DFT results

With r²SCAN, we obtain for SrSc5Ru4 [P4/nmm] a density ρ of 5.27 g/cm^3, an E_coh of 5.17 eV/atom and a Fermi-level density of states of 0.68 per eV per atom. With GGA-PBEsol, we obtain for Rb3(OH)3·2H2O [Pm] a density ρ of 3.07 g/cm^3. With GGA-PBE, we obtain for Pt2Te3 [R-3m] a density ρ of 10.28 g/cm^3, an E_hull (compound itself excluded from the hull) of -3 meV atom⁻¹, an E_coh of 4.04 eV/atom and a Fermi-level density of states of 0.30 per eV per atom. Calculations on Sr2NiO2Cl2 [I4/mmm] with r²SCAN yield a density ρ of 4.53 g/cm^3, an E_hull (compound itself excluded from the hull) of 12 meV atom⁻¹ and an E_coh of 4.79 eV/atom.